crystal & space group & functional & unit cell volume (hexagonal axes, 30 atoms) [Å³] & volume per atom [Å³] \\
\hline
smithsonite (CO₃Zn) & R-3c, #167 & PET-OMat (a learned potential that was trained on PBE), at its own relaxed structure and not DFT's & 294.3 & 9.810 \\